manganese monosulfide (R-3m) | r2SCAN+rVV10 | energy relative to the most stable decomposition products: 85 meV/atom
Ba2Fe2O5 (Ama2) | r²SCAN | energy relative to the most stable decomposition products: 26 meV/atom
AgCdInPo3 (Cm) | r2SCAN+rVV10 (remark: with spin-orbit coupling) | energy relative to the most stable decomposition products: 62 meV/atom
Cd4NiO5 (R-3m) | r2SCAN+U | energy relative to the most stable decomposition products: 43 meV/atom
Sr5Bi6NiO12Br6 (Amm2) | r2SCAN+rVV10 | energy relative to the most stable decomposition products: 34 meV/atom
TiCrSn4 (P6222) | r²SCAN (remark: with spin-orbit coupling) | energy relative to the most stable decomposition products: 81 meV/atom
Hf2TlC (R-3m) | r²SCAN | energy relative to the most stable decomposition products: 19 meV/atom | total DOS at the Fermi energy: 0.24 per eV per atom